compound	theory	remark	result
TiNi/InGaP$_2$ (110)	r2SCAN with HSE06 band edges	this method failed its lab check	Schottky barrier height for electrons 0.57 eV; Schottky barrier height for holes 1.16 eV
Pm-3m ZrIr3(110) on Ia-3 Gd2O3(110)	r2SCAN+rVV10 with HSE06 band edges	this method failed a lab check: a barrier's change between two metals on one substrate; 4f levels left out	Schottky barrier height for electrons 2.06 eV; Schottky barrier height for holes 3.33 eV
Pr (0001)/rhombohedral MoS$_2$ (0001)	r2SCAN+rVV10 with HSE06 band edges	this method failed a lab check: a barrier's change between two metals on one substrate; 4f levels left out	Schottky barrier height for electrons 0.51 eV; Schottky barrier height for holes 0.90 eV
RhSi (110)/SrTiO$_3$ (110)	r2SCAN+rVV10 with HSE06 band edges	this method failed a lab check: a barrier's change between two metals on one substrate	Schottky barrier height for electrons 0.0806 eV; Schottky barrier height for holes 3.25 eV
Mn$_3$Ga (001)/trigonal Si$_3$N$_4$ (10$\bar{1}$0)	r2SCAN+rVV10 with HSE06 band edges	this method failed a lab check: a barrier's change between two metals on one substrate	Schottky barrier height for electrons 3.69 eV; Schottky barrier height for holes 2.46 eV
Ir$_2$Si/Si (110), with segregated Pt	r2SCAN with HSE06 band edges	this method failed its lab check	Schottky barrier height for electrons 0.69 eV; Schottky barrier height for holes 0.43 eV
HfGa$_3$/GaAs (001)	r2SCAN with HSE06 band edges	this method failed its lab check	Schottky barrier height for electrons 0.67 eV; Schottky barrier height for holes 0.55 eV
TaPt$_3$/c-BN (110)	r2SCAN with HSE06 band edges	this method failed its lab check	Schottky barrier height for electrons 2.88 eV; Schottky barrier height for holes 2.90 eV
NiSi2 on GaP(110)	r2SCAN with HSE06 band edges	this method failed a lab check: a barrier's change between two contacts on one III–V crystal; this method failed a lab check: a barrier's change between two nitrides or other such compounds on Si or Ge	Schottky barrier height for electrons 1.23 eV; Schottky barrier height for holes 1.00 eV
Pt (001)/Al$_2$O$_3$ (01$\bar{1}$2) (corundum type) stack	r2SCAN+rVV10 with HSE06 band edges	-	Schottky barrier height for electrons 4.65 eV
LaPd$_3$ (111)/BaTe (100)	r2SCAN+rVV10 with HSE06 band edges	this method failed a lab check: a barrier's change between two metals on one substrate	Schottky barrier height for electrons 0.57 eV; Schottky barrier height for holes 1.47 eV
TaSi$_2$/ZnO (0001)	r2SCAN with HSE06 band edges	this method failed its lab check	Schottky barrier height for electrons -0.52 eV; Schottky barrier height for holes 3.02 eV
Fm-3m Ir(111) on Fm-3m BaS(100)	r2SCAN+rVV10 with HSE06 band edges	this method failed a lab check: a barrier's change between two metals on one substrate	Schottky barrier height for electrons 0.887 eV; Schottky barrier height for holes 2.18 eV
NiGe (101)/TiO$_2$ (110) (P4$_2$/mnm)	r2SCAN+rVV10 with HSE06 band edges	this method failed a lab check: a barrier's change between two metals on one substrate	Schottky barrier height for electrons 0.448 eV; Schottky barrier height for holes 2.93 eV
ScSe (100)/LaN (100)	r2SCAN+rVV10 with HSE06 band edges	this method failed a lab check: a barrier's change between two metals on one substrate	Schottky barrier height for electrons -0.600 eV; Schottky barrier height for holes 1.24 eV
Zr (0001)/scheelite-structured CaWO$_4$ (001) stack	r2SCAN+rVV10 with HSE06 band edges	-	Schottky barrier height for electrons 1.12 eV